Simulation summary

According to r2SCAN+rVV10, amorphous Al0.56Si0.23Ca0.21Ox (remark: a learned potential made the glass; this method failed its lab check; its conductivities tend to be low) has an Allen–Feldman thermal conductivity κ_AF at T = 600 K of 1.23 W m⁻¹ K⁻¹.

According to r²SCAN, Ni2CuGa in I4/mmm has a crystal density of 9.20 g cm⁻³, an energy relative to competing phases of -11 meV atom⁻¹, an E_coh of 4.27 eV per atom and a D(E_F) of 0.30 per eV per atom.

At the HSE level, SrCa2VCl8 in P2/m shows a calculated smallest valence-to-conduction band separation at the same k-point of 4.38 eV.

At the vdW-DF level, Ta3Cu2Al3 in P3m1 shows a calculated bandgap of 0.00 eV.